DFT results

beta-europium orthosilicate
functional: r2SCAN meta-GGA
magnetic moment: 2.00 μB per atom
experimental value: Eu2SiO4 (orthorhombic, Pnma): saturation moment per atom = 1.71 μB (powder, 0 K)

YAlTe3 (Ama2)
functional: r2SCAN+rVV10
magnetic moment: 0.00 μB per atom

CrTi2Te6 (P-3m1)
functional: r2SCAN+rVV10
magnetic moment: 0.28 μB per atom

YMg30VO32 (P4/mmm)
functional: r2SCAN+U
magnetic moment: 0.05 μB per atom

inverse trirutile Cr2TeO6
functional: r2SCAN+U
magnetic moment: 0.00 μB per atom

Co3Al2Ge (Cmmm), same cell size and shape as Co3Ga2Ge
functional: HSE06 hybrid DFT
magnetic moment: 0.38 μB per atom

RbCrI3 (C2/c)
functional: r2SCAN+U+rVV10
magnetic moment: 0.00 μB per atom

K3Na2IrO6 (C2/m)
functional: r2SCAN meta-GGA
magnetic moment: 0.17 μB per atom

ordered Cd0.2Zn0.8S (P3m1)
functional: r2SCAN meta-GGA
magnetic moment: 0.00 μB per atom

Ca2MnRh3As4 (P-4m2)
functional: r2SCAN meta-GGA
magnetic moment: 0.00 μB per atom

Na6CrCl8 (I4/mmm)
functional: r2SCAN+U
magnetic moment: 0.27 μB per atom

Fe2As3Se (Pm)
functional: r2SCAN meta-GGA
magnetic moment: 0.02 μB per atom

Rb2CuBr3Cl (Amm2)
functional: DFT (PBEsol)
remark: not the ground state
magnetic moment: 0.13 μB per atom

Cr2ZrTi2CP4 (Imm2)
functional: r2SCAN meta-GGA
magnetic moment: 0.60 μB per atom

Sn2Te3 (P-31m)
functional: r2SCAN+rVV10
magnetic moment: 0.00 μB per atom

BaCuUS4 (P21/m)
functional: r2SCAN meta-GGA
magnetic moment: 0.00 μB per atom

LiFeHfTiO6 (R3)
functional: MS2
magnetic moment: 0.50 μB per atom

Rb2TlVCl6 (P21/m)
functional: r2SCAN+U+rVV10
magnetic moment: 0.00 μB per atom

Ti3Ni2 (Pmmm)
functional: r2SCAN meta-GGA
magnetic moment: 0.00 μB per atom

SrNi2Ge (P63/mmc)
functional: r2SCAN meta-GGA
magnetic moment: 0.00 μB per atom

Ti3TaPd (C2/m)
functional: r2SCAN meta-GGA
magnetic moment: 0.00 μB per atom

MgCrAu6 (P4/mmm)
functional: r2SCAN meta-GGA
magnetic moment: 0.56 μB per atom

NbVF6 (R-3)
functional: r2SCAN+rVV10
magnetic moment: 0.50 μB per atom

NbCoRh2 (P4/mmm)
functional: r2SCAN meta-GGA
magnetic moment: 0.00 μB per atom

Sc6NbTe7Br7 (C2)
functional: r2SCAN+D4
remark: the magnetic order is undecided
magnetic moment: 0.10 μB per atom

PbSc3Ti4NbO16 (P-1)
functional: r2SCAN meta-GGA
magnetic moment: 0.00 μB per atom

LiPa3O8 (Pm-3m)
functional: HSE06 hybrid DFT
magnetic moment: 0.00 μB per atom

K2PaSb2Se6 (C2/m)
functional: r2SCAN+rVV10
magnetic moment: 0.00 μB per atom

EuPt2Si2 (P4/nmm)
functional: r2SCAN meta-GGA
magnetic moment: 0.00 μB per atom

YRhSb (P63mc)
functional: r2SCAN meta-GGA
magnetic moment: 0.00 μB per atom

LiIrCl6 (C2)
functional: r2SCAN+rVV10
magnetic moment: 0.00 μB per atom

Cu6TaO8 (I422)
functional: r2SCAN meta-GGA
magnetic moment: 0.00 μB per atom